{"compound": "NbHSeS", "space_group": "R3m", "method": "r2SCAN+rVV10", "cell volume V (hexagonal axes) [Å³]": 192.7, "number of formula units Z": 3}
{"compound": "BeCu2SiS4", "space_group": "I-42m", "method": "LDA", "unit cell volume [Å³]": 253.3, "number of atoms in the cell": 16}
{"compound": "SrCuAgSn2", "space_group": "I-4m2", "method": "r2SCAN", "conventional cell volume [Å³]": 241.8, "number of formula units Z": 2}
{"compound": "YCr2O6", "space_group": "P-31m", "method": "r2SCAN", "cell volume (9 atoms) [Å³]": 101.2}
{"compound": "YBi2O4F", "space_group": "P4/mmm", "method": "PBEsol", "unit-cell volume [Å³]": 122.0, "number of formula units Z": 1}
{"compound": "tetragonal BaO2", "method": "MACE-MPA-0 (machine-learned potential)", "volume of the unit cell (6 atoms) [Å³]": 104.4}
{"compound": "LuCu4In", "space_group": "F-43m", "method": "PET-OMat-S (machine-learned potential)", "cell volume V [Å³]": 368.3, "number of atoms in the cell": 24, "volume per atom [Å³]": 15.35}
{"compound": "Nb3Ge", "space_group": "P4/mmm", "method": "r2SCAN", "cell volume V [Å³]": 281.1, "number of formula units Z": 4}
{"compound": "face-centered cubic Ni", "method": "PBE", "unit cell volume [Å³]": 43.47, "number of atoms in the cell": 4}
{"compound": "pyrochlore La2Hf2O7", "space_group": "Fd-3m", "method": "AM05", "unit cell volume (88 atoms) [Å³]": 1224}
{"compound": "PtI4", "space_group": "P3121", "method": "r2SCAN+rVV10", "volume of the conventional unit cell [Å³]": 544.4, "number of formula units Z": 3, "volume per atom [Å³]": 36.29}
{"compound": "Cs2Ag2ZrSe4", "space_group": "C222", "method": "HSEsol", "conventional cell volume (18 atoms) [Å³]": 557.8, "volume per atom [Å³]": 30.99}
{"compound": "Cs2RbInF6", "space_group": "Fm-3m", "method": "TM", "cell volume [Å³]": 834.2, "number of formula units Z": 4}
{"compound": "LaAgOSe", "space_group": "P4/nmm", "method": "PBEsol", "unit cell volume [Å³]": 153.2, "number of atoms in the cell": 8}
{"compound": "InF3", "space_group": "R-3c", "method": "r2SCAN", "unit cell volume (hexagonal axes) [Å³]": 354.2, "number of formula units Z": 6}
{"compound": "WMoPtAl9", "space_group": "P312", "method": "MS0", "volume of the conventional unit cell [Å³]": 180.6, "number of formula units Z": 1, "volume per atom [Å³]": 15.05}